Computed values

r2SCAN+rVV10 with HSE06 band edges run on Ag2HgSnTe2Se2 [C2, no. 5], vacant Se site (VSe), optimal growth conditions for forming the defect (remark: further charges may be stable) finished: formation energy with Fermi level at valence band top (charge 0) = 1.10 eV
r2SCAN with HSE06 band edges run on grossular (Ca3Al2Si3O12), Al-on-Si antisite (AlSi), optimal growth conditions for forming the defect (remark: further charges may be stable) finished: formation energy with Fermi level at valence band top (charge 0) = 1.18 eV, formation energy with Fermi level at valence band top (charge -1) = 2.92 eV
r2SCAN with HSE06 band edges run on arsenopyrite-type RuSbS, P replacing S (PS), optimal growth conditions for forming the defect finished: formation energy with Fermi level at valence band top (charge 0) = 0.94 eV, formation energy with Fermi level at valence band top (charge -1) = 0.99 eV
r2SCAN with HSE06 band edges run on Cu2CdSiSe3S [Cm], Li on Cd's site, in the growth that favours it most finished: formation energy with Fermi level at valence band top (charge 0) = 0.76 eV, formation energy with Fermi level at valence band top (charge -1) = 0.84 eV
r2SCAN with HSE06 band edges run on aluminum vanadate [P-1, no. 2], vacant vanadium site (Va_{V}), most favourable growth environment for this defect, position 2i, (x, y, z) = (0.0, 0.5, 0.76) (remark: further charges may be stable) finished: formation energy with Fermi level at valence band top (charge +1) = 3.85 eV, formation energy with Fermi level at valence band top (charge 0) = 6.28 eV, formation energy with Fermi level at valence band top (charge -1) = 9.00 eV, formation energy with Fermi level at valence band top (charge -2) = 12.70 eV, formation energy with Fermi level at valence band top (charge -3) = 16.36 eV, formation energy with Fermi level at valence band top (charge -5) = 26.77 eV
r2SCAN+rVV10 with HSE06 band edges run on Ba2AsSe3Br [Pnma, no. 62], Br-on-Se antisite (BrSe), 8d site (0.21, 0.0, 0.42), growth conditions most favorable to the defect finished: formation energy with Fermi level at valence band top (charge +1) = 0.18 eV, formation energy with Fermi level at valence band top (charge 0) = 1.16 eV, formation energy with Fermi level at valence band top (charge -1) = 2.60 eV
r2SCAN with HSE06 band edges run on BaMg(CO3)2 [R-3c], Al on Mg's site, in the growth that favours it most (remark: further charges may be stable) finished: formation energy with Fermi level at valence band top (charge +1) = -2.54 eV
r2SCAN+rVV10 with HSE06 band edges run on Cu2MgSnTe4 [I-4], Cu on Mg's site, in the growth that favours it most finished: formation energy with Fermi level at valence band top (charge 0) = 0.31 eV, formation energy with Fermi level at valence band top (charge -1) = 0.35 eV
r2SCAN with HSE06 band edges run on SrZr(PO4)2 [P-1, no. 2], Sr self-interstitial (Sr_{i}), optimal growth conditions for forming the defect (remark: further charges may be stable) finished: formation energy with Fermi level at valence band top (charge +2) = -4.58 eV, formation energy with Fermi level at valence band top (charge +1) = 0.30 eV
r2SCAN+rVV10 with HSE06 band edges run on MgHg2CdTe4 [I-42m], Cd vacancy, in the growth that favours it most finished: formation energy with Fermi level at valence band top (charge +4) = 1.85 eV, formation energy with Fermi level at valence band top (charge +3) = 1.55 eV, formation energy with Fermi level at valence band top (charge +2) = 1.32 eV, formation energy with Fermi level at valence band top (charge +1) = 2.39 eV, formation energy with Fermi level at valence band top (charge 0) = 1.48 eV, formation energy with Fermi level at valence band top (charge -2) = 2.32 eV
r2SCAN+rVV10 with HSE06 band edges run on zinc blende magnesium selenide [F-43m, no. 216], Br replacing Se (BrSe), optimal growth conditions for forming the defect finished: formation energy with Fermi level at valence band top (charge +1) = -2.11 eV, formation energy with Fermi level at valence band top (charge 0) = 1.49 eV
r2SCAN with HSE06 band edges run on cubic lanthanum oxide, Ca replacing La (CaLa), 24d site (0.28, 0, 0.25), growth conditions most favorable to the defect (remark: further charges may be stable) finished: formation energy with Fermi level at valence band top (charge -1) = 2.66 eV
r2SCAN with HSE06 band edges run on beta-tellurium trioxide, F replacing O (FO), chemical potentials set by the host's decomposition products (remark: further charges may be stable) finished: formation energy with Fermi level at valence band top (charge +1) = -1.74 eV, formation energy with Fermi level at valence band top (charge 0) = 1.15 eV
r2SCAN with HSE06 band edges run on Y3Cu3Sb4 [I-43d, no. 220], Y-on-Cu antisite (YCu), optimal growth conditions for forming the defect (remark: further charges may be stable) finished: formation energy with Fermi level at valence band top (charge +2) = 5.11 eV, formation energy with Fermi level at valence band top (charge +1) = 5.59 eV
r2SCAN with HSE06 band edges run on Ba2LaNbO6 [C2/m, no. 12], Zr replacing La (ZrLa), optimal growth conditions for forming the defect (remark: further charges may be stable) finished: formation energy with Fermi level at valence band top (charge +2) = -4.76 eV, formation energy with Fermi level at valence band top (charge +1) = -3.73 eV
r2SCAN+rVV10 with HSE06 band edges run on wurtzite magnesium telluride, Al replacing Mg (AlMg), optimal growth conditions for forming the defect finished: formation energy with Fermi level at valence band top (charge +1) = -1.43 eV, formation energy with Fermi level at valence band top (charge -1) = 4.06 eV, formation energy with Fermi level at valence band top (charge -2) = 8.12 eV